According to r2SCAN, tetragonal ScCu$_{12}$ (space group I4/mmm, #139) has an unscreened intraband plasma energy of 5.43 eV, a minimum principal-axis bare plasma energy ħω_p,min of 4.51 eV, a localized surface plasmon resonance quality factor −ε$_1$/ε$_2$ at 633 nm of 0.61, a fraction of incident sunlight absorbed by an opaque specimen of 26 %, a T$_{vis}$ of a 10 nm film of 28 % and a width of the hyperbolic region of 0.00 eV. According to HSE06, ilmenite-type ZnMnO$_3$ has a largest atomic magnetic moment of 2.62 μB and a volume magnetization μ$_{0M}$ of 0.72 T. At the r2SCAN level, hexagonal LaRh$_3$B$_2$ (space group P6/mmm, #191) shows a thermal expansion coefficient along the a axis at room temperature of 3.9 ppm/°C, a b-axis CTE at room temperature of 3.9 ppm/°C and a c-axis CTE at room temperature of 24.0 ppm/°C. According to r2SCAN, orthorhombic ZrNbB$_2$ (space group Amm2, #38) has a reflectance (λ = 450 nm) of 43 %, a reflectance (λ = 550 nm) of 46 %, a reflectance (λ = 633 nm) of 50 % and a reflectance (λ = 650 nm) of 51 %. According to PET-OMat-S (machine-learned potential), cubic ZrS$_2$ (space group Fm-3m, #225) has a formation energy of -1.28 eV per atom. When ZrS2 (trigonal, P-3m1) is measured, the formation enthalpy is -569 kJ/mol. At the r2SCAN level, monoclinic Y$_2$Ag$_2$SeS$_3$ (space group Cm, #8) shows a Fröhlich polaron constant α of conduction electrons of 1.09, a conduction-band polaron binding energy of 38 meV, a polaron effective mass m*$_p$ (electron) of 0.54 m0, a hole polaron coupling constant (Froehlich alpha) of 1.29, a hole polaron binding energy of 45 meV and a hole-polaron mass m$_{pol}$ of 0.79 m0. At the AMSET (on r²SCAN's bands) level, orthorhombic GaAl$_4$Sb$_5$ (space group Imm2, #44) shows an electron mobility μ$_n$ in the solar cell of 893.4 cm² V⁻¹ s⁻¹ and a hole mobility (μ$_h$) of the cell's absorber of 624.5 cm² V⁻¹ s⁻¹. According to r2SCAN, NaBiCr2O8 (space group I-4m2) has a ratio of bulk to shear moduli (K/G) of 2.93, a longitudinal acoustic velocity of 4.93 km/s, a transverse acoustic velocity of 2.39 km/s, a mean acoustic wave velocity of 2.68 km/s, a Debye temperature θ$_D$ of 333 K and a κ$_L$,min of 0.94 W/mK.